First-principles data

Mo19Si5 (Pmmm), spin-orbit: if heavy; linear response in r2SCAN; electron-phonon coupling λ: 0.52
Zr3CdO (Cmcm), spin-orbit: if heavy; linear response in r2SCAN; electron-phonon coupling λ: 0.42
MgAl3 (R-3m), spin-orbit: if heavy; linear response in r2SCAN; electron-phonon coupling λ: 0.42